DFT results

Within r2SCAN, rhombohedral GaCuNiCa (No. 160) is found to have a principal EFG component Vzz at the Ga site of 12.8 ×10²¹ V/m², an EFG asymmetry (Ga) of 0.00, a magnitude of the Ga quadrupole coupling constant of 53.1 MHz and a highest zero-field quadrupole resonance frequency of the Ga nuclei of 26.5 MHz.
MgMn2V4O12 (C2) was studied in r2SCAN+U, where its principal EFG component Vzz at the Mg site equals -0.70 ×10²¹ V/m², its EFG asymmetry (Mg) equals 0.39, its magnitude of the Mg quadrupole coupling constant equals 3.36 MHz and its highest zero-field quadrupole resonance frequency of the Mg nuclei equals 0.981 MHz.
cubic Au₆Ca₂Si (No. 225) was studied in r2SCAN, where its principal EFG component Vzz at the Ca site equals 0.00 ×10²¹ V/m² and its principal EFG component Vzz at the Si site equals 0.00 ×10²¹ V/m².
Within r2SCAN, rhombohedral AuPd₂Ge₄ (No. 166) is found to have a principal EFG component Vzz at the Pd site of -1.66 ×10²¹ V/m², an EFG asymmetry (Pd) of 0.00, a magnitude of the Pd quadrupole coupling constant of 26.5 MHz and a highest zero-field quadrupole resonance frequency of the Pd nuclei of 7.96 MHz.
monoclinic Y₆C₃SeS₂ (No. 12) was studied in r2SCAN, where its principal EFG component Vzz at the Se site equals 2.08 ×10²¹ V/m², its EFG asymmetry (Se) equals 0.27, its principal EFG component Vzz at the S site equals 1.22 ×10²¹ V/m², its EFG asymmetry (S) equals 0.09, its magnitude of the S quadrupole coupling constant equals 2.05 MHz and its highest zero-field quadrupole resonance frequency of the S nuclei equals 1.03 MHz.
monoclinic CdAg₄Ge₂S₇ (No. 9) was studied in r2SCAN, where its principal EFG component Vzz at the Cd site equals 6.64 ×10²¹ V/m² and its EFG asymmetry (Cd) equals 0.25.
orthorhombic MoW₂Ti₃B₄ (No. 38) was studied in r2SCAN, where its principal EFG component Vzz at the W site equals -5.93 ×10²¹ V/m², its EFG asymmetry (W) equals 0.94, its principal EFG component Vzz at the Mo site equals 2.30 ×10²¹ V/m², its EFG asymmetry (Mo) equals 0.53, its magnitude of the Mo quadrupole coupling constant equals 1.23 MHz and its highest zero-field quadrupole resonance frequency of the Mo nuclei equals 0.351 MHz.
Within r2SCAN, rhombohedral CuCa₂O₂Cl (No. 166) is found to have a principal EFG component Vzz at the Ca site of 5.20 ×10²¹ V/m², an EFG asymmetry (Ca) of 0.00, a magnitude of the Ca quadrupole coupling constant of 5.13 MHz, a highest zero-field quadrupole resonance frequency of the Ca nuclei of 1.10 MHz, a principal EFG component Vzz at the Cu site of -9.77 ×10²¹ V/m² and an EFG asymmetry (Cu) of 0.00.
monoclinic FeNiZnLaO₆ (No. 8) was studied in r2SCAN+U, where its principal EFG component Vzz at the La site equals -15.3 ×10²¹ V/m², its EFG asymmetry (La) equals 0.46, its magnitude of the La quadrupole coupling constant equals 76.2 MHz, its highest zero-field quadrupole resonance frequency of the La nuclei equals 16.0 MHz, its principal EFG component Vzz at the Zn site equals -2.21 ×10²¹ V/m² and its EFG asymmetry (Zn) equals 0.28.
Within r2SCAN, tetragonal Mn₂CrSbN (No. 123) is found to have a principal EFG component Vzz at the N site of -0.30 ×10²¹ V/m², an EFG asymmetry (N) of 0.00, a magnitude of the N quadrupole coupling constant of 0.146 MHz and a highest zero-field quadrupole resonance frequency of the N nuclei of 0.110 MHz.
Within r2SCAN+rVV10, monoclinic C₁₁H₂₀AuClN₂ (No. 15) is found to have a principal EFG component Vzz at the N site of -4.39 ×10²¹ V/m², an EFG asymmetry (N) of 0.18, a magnitude of the N quadrupole coupling constant of 2.17 MHz, a highest zero-field quadrupole resonance frequency of the N nuclei of 1.72 MHz, a principal EFG component Vzz at the Cl site of 15.1 ×10²¹ V/m² and an EFG asymmetry (Cl) of 0.03.
Within r2SCAN+rVV10, tetragonal SnSr₂Sb₂ (No. 127) is found to have a principal EFG component Vzz at the Sr site of 2.70 ×10²¹ V/m², an EFG asymmetry (Sr) of 0.18, a magnitude of the Sr quadrupole coupling constant of 19.9 MHz, a highest zero-field quadrupole resonance frequency of the Sr nuclei of 3.31 MHz, a principal EFG component Vzz at the Sn site of -23.2 ×10²¹ V/m² and an EFG asymmetry (Sn) of 0.00.